Simulation summary

Formula & Space group & System & Theory & Result \\
\hline
HfCoSi & #62 & - & PBEsol+DMFT at 600 K with a fixed double counting & magnetic-ion share of the DMFT DOS at the gap edge where that share is smaller (0 if gapless or if a wide band sets the gap) 0.00 % \\
NaFe4N4 & #87 & double counting: fixed, bands: r2scan, kelvin: 600 & r2SCAN+DMFT at 600 K with a fixed double counting & magnetic-ion share of the DMFT DOS at the gap edge where that share is smaller (0 if gapless or if a wide band sets the gap) 0.00 % \\
Ba3IrO5 & #71 & - & PBEsol+DMFT at 600 K & magnetic-ion share of the DMFT DOS at the gap edge where that share is smaller (0 if gapless or if a wide band sets the gap) 0.00 % \\
CoPd2Be3 & #164 & double counting: fixed, bands: pbesol, kelvin: 600 & PBEsol+DMFT at 600 K with a fixed double counting & magnetic-ion share of the DMFT DOS at the gap edge where that share is smaller (0 if gapless or if a wide band sets the gap) 0.00 % \\
Ti4GaN2 & #63 & - & r2SCAN+DMFT at 600 K & magnetic-ion share of the DMFT DOS at the gap edge where that share is smaller (0 if gapless or if a wide band sets the gap) 0.00 % \\
Ti7WN8 & Fm-3m & - & PBEsol+DMFT at 600 K with a fixed double counting & magnetic-ion share of the DMFT DOS at the gap edge where that share is smaller (0 if gapless or if a wide band sets the gap) 0.00 % \\
Mn3Ni24Ge5 & #221 & double counting: fixed, kelvin: 600 & r2SCAN+DMFT at 600 K with a fixed double counting & magnetic-ion share of the DMFT DOS at the gap edge where that share is smaller (0 if gapless or if a wide band sets the gap) 0.00 % \\
Fe3Co4B3 & P63mc & double counting: fixed, bands: r2scan, kelvin: 600 & r2SCAN+DMFT at 600 K with a fixed double counting & magnetic-ion share of the DMFT DOS at the gap edge where that share is smaller (0 if gapless or if a wide band sets the gap) 0.00 % \\
NiAl3O4(OH)4 & #2 & double counting: following, kelvin: 600 & PBEsol+DMFT at 600 K & magnetic-ion share of the DMFT DOS at the gap edge where that share is smaller (0 if gapless or if a wide band sets the gap) 44 % \\
RuOs2O6 & #60 & - & PBEsol+DMFT at 600 K & magnetic-ion share of the DMFT DOS at the gap edge where that share is smaller (0 if gapless or if a wide band sets the gap) 0.00 %; DMFT quasiparticle weight Z 0.92 \\
Ba2NbMoO6 & #141 & double counting: following, bands: pbesol, kelvin: 600 & PBEsol+DMFT at 600 K & magnetic-ion share of the DMFT DOS at the gap edge where that share is smaller (0 if gapless or if a wide band sets the gap) 27 % \\
Cu3(AsO4)2 (copper(II) orthoarsenate) & #2 & double counting: following, bands: r2scan, kelvin: 600 & r2SCAN+DMFT at 600 K & magnetic-ion share of the DMFT DOS at the gap edge where that share is smaller (0 if gapless or if a wide band sets the gap) 60 % \\